Formula, Space group, Method, Result
LaTi2Fe9, R-3m, r2SCAN, ρλ along the worst axis 27.5 ×10⁻¹⁶ Ω m²; degree of spin polarization of the current 29 %
ZrRuRhPt, "Pmmm, orthorhombic", r2SCAN, ρλ along the worst axis 8.27 ×10⁻¹⁶ Ω m²
CsRb2Ca2Cl7, I4/mmm, r²SCAN + spin-orbit coupling, valence-band spin splitting Δv 0.00 meV; spin-splitting coefficient αVB 0.00 eV Å; CB spin splitting 0.00 meV; spin-splitting parameter α of the conduction band 0.00 eV Å
MgPdCm2O6, P21/c, r2SCAN, conduction-band effective mass 2.90 m_0